HSE06 gives F on O's site in Li2Ti6O13 [C2/m] (site 4i at 0.16 0 0.9) (remark: further charges may be stable) a (0/+) charge transition level above the VBM of 3.93 eV and a (0/+) charge transition level below the CBM of 0.70 eV.